Computed values

UO3 in Pm-3m; r2SCAN+U; crystal density: 6.68 g/cm3; ΔE vs. competing phases: 19 meV atom⁻¹; vs lab value: density 6.67 g/cm³ (δ, X-ray)
Cs2HgI2F2 in I4/mmm; r2SCAN+rVV10; I quadrupolar coupling magnitude: 930 MHz; highest NQR transition frequency for I: 279 MHz; electric field gradient (EFG) V_zz at fluorine nuclei: 6.71 ×10²¹ V/m²; EFG asymmetry parameter η at the F site: 0.23